DFT results

formula & symmetry & case & functional & remark & result & experimental value \\
\hline
TaRhPdPt & I$\bar{4}$m2 & - & r2SCAN meta-GGA & - & 11 component of the elastic stiffness tensor in Voigt notation 345 GPa; 12 component of the elastic stiffness tensor in Voigt notation 222 GPa; 13 component of the elastic stiffness tensor in Voigt notation 217 GPa; 33 component of the elastic stiffness tensor in Voigt notation 385 GPa; 44 component of the elastic stiffness tensor in Voigt notation 146 GPa; 66 component of the elastic stiffness tensor in Voigt notation 162 GPa & - \\
Sr$_2$AuSb & Fm$\bar{3}$m & - & HSE06 hybrid DFT & - & electronic part of the relative permittivity (ε$_{el}$) 18.8; refractive index n 4.33; Δn 0.000; reflectance in the transparent region below the gap 0.391; electronic dipole polarizability 24.6 Å³ per formula unit & - \\
Ni$_{11}$Ge$_2$O$_{16}$ & P$\bar{1}$ & - & r2SCAN+U & the magnetic order is undecided & magnetization M 0.4 μB per atom & - \\
NiB$_4$ & R$\bar{3}$m & (0001) biaxial strain, ε$_∥$ = +2%, ε$_⊥$ = 0 & r2SCAN meta-GGA & without LO-TO splitting & highest phonon wavenumber at q = 0 (without LO–TO splitting) 935 cm-1 & - \\
HfNbSi & Ima2 & - & r2SCAN meta-GGA & - & E$_{form}$ -0.7 eV per atom & - \\
Nd$_2$SnS$_5$ & Pbam & at 300 kelvin & r2SCAN meta-GGA & - & κ$_L$ 2.8 W/(m·K); isotope-pure lattice thermal conductivity (LTC) 2.8 W/(m·K); lattice thermal conductivity at a grain size of 100 nm 2.2 W/(m·K); lattice thermal diffusivity 1.6 mm²/s; heat capacity at constant volume (C$_v$) 1.73 MJ/(m³ K); anharmonic phonon line width in % of frequency (heat-capacity-weighted average) 2.2 & - \\
AgNiPd$_2$O$_6$ & C2/m & at 300 kelvin & r2SCAN+U & - & frequency ω at which the normalized cumulative κ$_L$ reaches 50% 121 cm-1; frequency ω at which the normalized cumulative κ$_L$ reaches 90% 268 cm-1 & - \\
Ti$_2$(PO$_4$)$_2$(SO$_4$) & Cc & - & r2SCAN meta-GGA & - & electric field gradient V$_{zz}$ at S -1.34 ×10²¹ V/m²; quadrupole asymmetry parameter for sulfur 0.55; unsigned quadrupole coupling constant (QCC) of S 2.24 MHz; S NQR frequency ν$_{NQR}$ (highest line) 1.18 MHz & - \\
AgMg2AlSe4 & I-42m & - & r2SCAN+rVV10 & - & Ag 4d orbital occupancy per atom 9.9; centroid of the occupied Ag 4d PDOS (E$_{VBM}$ = 0) -2.58 eV; Al 3p orbital occupancy per atom 1.7; Se 4p orbital occupancy per atom 5.1; centroid of the occupied Se 4p PDOS (E$_{VBM}$ = 0) -2.23 eV & - \\
CsMnCl3 & R-3m & - & r2SCAN+U+rVV10 & - & G 13.8 GPa; Young's modulus of elasticity 34.8 GPa; ν 0.27; D$_{calc}$ 3.55 g/cc; bulk modulus of elasticity 24.6 GPa; universal anisotropy 0.23 & density 3.49 g/cm³ (CsMnCl3 I (rhombohedral, 9-layer), X-ray density) \\
ordered CdTe$_{0.75}$S$_{0.25}$ & Pmn2$_1$ & - & r2SCAN+rVV10 & - & energy above the convex hull 14 meV atom⁻¹; cohesive energy (E$_{coh}$) 2.56 eV per atom; D$_{calc}$ 5.62 g/cc; SOC-corrected formation energy -0.564 eV per atom & - \\
Ra2LaAsO6 & Fm-3m & - & DFT (PBEsol) & - & magnetization M 0.0 μB per atom & - \\